First-principles data

compound & space group & system & functional & remark & substitution energy E$_{sub}$ [eV] \\
\hline
ZnCuAgSiTe$_{4}$ & I-4, No. 82 & Ge$_\text{Si}$ center, 1 in 4 & MACE-MPA-0 (machine-learned potential) & - & -0.03 \\
SrN & C2/m & P substituting for N (6-fold site), 1 in 16 & DFT-HSE06 & doubtful: it includes the strain energy of another functional's geometry & -0.73 \\
InSc$_{3}$S & R-3m, No. 166 & Bi$_\text{In}$ center, 1 in 7 & PET-OMAD-S (machine-learned potential) & - & -0.15 \\
kawazulite (Bi$_{2}$Te$_{2}$Se) & - & Re$_\text{Bi}$ center, 1 in 14 & MACE-MPA-0 (machine-learned potential) & doubtful: it includes the strain energy of another functional's geometry & 1.93 \\